Task: estimate the DFT (r2SCAN) result for Sr4CaF10 (space group I4/m).
Answer: single-axis rms displacement u_rms (Sr, 0 K) 0.039 Å, single-axis rms displacement u_rms (Ca, 0 K) 0.048 Å and single-axis rms displacement u_rms (F, 0 K) 0.063 Å

Task: estimate the DFT (r2SCAN) result for L12 Ni3Sn (space group Pm-3m) (+3% biaxial strain in the (001) plane, other dimensions held).
Answer: density of electronic states g(E) within roughly 0.2 eV on either side of the Fermi level 0.701 states/eV per atom, average vF 1.441 10⁵ m/s, strain energy 26.64 meV atom⁻¹ and direction-averaged in-plane stress σip (positive for tension) 10.51 GPa